Simulation summary

formula & symmetry & functional & result \\
\hline
Mo₃ReS₈ & P-6m2 & r2SCAN+D3(BJ) & conventional cell volume (12 atoms) 213.9 Å³ \\
ScHf₇N₁₀ & Pm & DFT (r2SCAN) & conventional cell volume 229.5 Å³; number of formula units Z 1; volume per atom 12.75 Å³ \\
B3As2Sb & Imm2 & WC & conventional cell volume (Z = 2) 179.1 Å³ \\
NbAsS₅ & C2/c & r2SCAN+rVV10 & conventional cell volume 1378 Å³; number of atoms in the cell 56 \\
Rb₂NaIrBr₆ & C2/m & PET-MAD-S 1.6 (machine-learned potential) & conventional cell volume 660.5 Å³; number of formula units Z 2; volume per atom 33.02 Å³ \\
La₂Ti₂Ge₂O₁₁ & C2/m & DFT (r2SCAN) & conventional cell volume (Z = 2) 397.8 Å³ \\
FeSi2 & Fm-3m & MACE-MPA-0 (machine-learned potential) & conventional cell volume (12 atoms) 157.1 Å³ \\
KGa3 & I-4m2 & r2SCAN+rVV10 & conventional cell volume (Z = 6) 561.8 Å³ \\
GeSi₇ & Cm & DFT (PBEsol) & conventional cell volume 325.2 Å³; number of formula units Z 2 \\
InGaAlN₃ & P3m1 & DFT (PBEsol) & conventional cell volume (6 atoms) 74.26 Å³ \\
K₂CuIn₃Se₆ & C2/c & DFT (PBE) & conventional cell volume (96 atoms) 2947 Å³ \\
NbSi & Cmmm & DFT (PBE) & conventional cell volume 63.39 Å³; number of formula units Z 2; volume per atom 15.85 Å³ \\
ZrCo₆Si₆ & P6/mmm & PET-OMat-S (machine-learned potential) & conventional cell volume 156.7 Å³; number of formula units Z 1 \\
RhPtGe₂ & Pmn2₁ & DFT (r2SCAN) & conventional cell volume 125.8 Å³; number of atoms in the cell 8 \\
InAl₂As₂P & P3m1 & SevenNet-0 (machine-learned potential) & conventional cell volume 146.4 Å³; number of formula units Z 1; volume per atom 24.39 Å³ \\
Pt₂PdGe & Fmmm & DFT (r2SCAN) & conventional cell volume 483.2 Å³; number of formula units Z 8 \\
AgLiO & Cmme & SevenNet-0 (machine-learned potential) & conventional cell volume 185.2 Å³; number of atoms in the cell 12 \\
perovskite-type GdRh₃B & - & DFT (PBEsol) & conventional cell volume (5 atoms) 72.14 Å³ \\
SrGa₂H₂ & P-3m1 & HSEsol & conventional cell volume 75.65 Å³; number of formula units Z 1 \\
YNi₄P₂ & P4₂/mnm & DFT (r2SCAN) & conventional cell volume (14 atoms) 178.2 Å³ \\
vacancy-ordered double perovskite Rb₂SnBr₆ & - & HSEsol & conventional cell volume (Z = 4) 1204 Å³; volume per atom 33.45 Å³ \\
SnSO₃ & P2₁/m & SevenNet-0 (machine-learned potential) & conventional cell volume (Z = 2) 164.1 Å³; volume per atom 16.41 Å³ \\
LaAlGe & I4₁md & PET-OMat-S (machine-learned potential) & conventional cell volume (12 atoms) 284.0 Å³; volume per atom 23.67 Å³ \\
GdCuAs₂ & P4/nmm & DFT (r2SCAN) & conventional cell volume (8 atoms) 152.2 Å³ \\